DFT results

Crystal & Space group & Functional & Result \\
\hline
MgZnSn2O6 & Cm & DFT-PBE & cell volume V (20 atoms) 255.4 Å³ \\
MgSnN2 & R3m, no. 160 & DFT-r2SCAN & cell volume V (hexagonal axes, 12 atoms) 168.7 Å³ \\
ordered Ga0.5Al1.5O3 & P-1, no. 2 & DFT-r2SCAN & cell volume V 192.0 Å³; number of atoms in the cell 20 \\
InGa3As3Sb & P3m1, no. 156 & DFT (LDA) & cell volume V (8 atoms) 199.1 Å³ \\
Ta3VO6 & R-3 & DFT-PBE & cell volume V (hexagonal axes, 60 atoms) 780.0 Å³ \\
C20H10Br2O5 & Cc, no. 9 & r2SCAN+rVV10 & cell volume V 1664 Å³; number of formula units Z 4; volume per atom 11.24 Å³ \\
Dy2Pt2In & P4/mbm, no. 127 & DFT-r2SCAN & cell volume V 217.3 Å³; number of atoms in the cell 10 \\
Ba4Bi3 & I-43d, no. 220 & CHGNet 0.3.0 (machine-learned potential) & cell volume V (28 atoms) 1263 Å³ \\
Ti2Te & C2/m, no. 12 & DFT-r2SCAN & cell volume V (Z = 8) 493.6 Å³ \\
CaO2 & Immm, no. 71 & PBEsol+D3(BJ) & cell volume V 73.18 Å³; number of atoms in the cell 6 \\
CeRhPd6 & P4/mmm, no. 123 & DFT-r2SCAN & cell volume V (16 atoms) 257.1 Å³ \\
Ti2CO & I41/amd, no. 141 & SevenNet-0 (machine-learned potential) & cell volume V 159.2 Å³; number of formula units Z 4; volume per atom 9.949 Å³ \\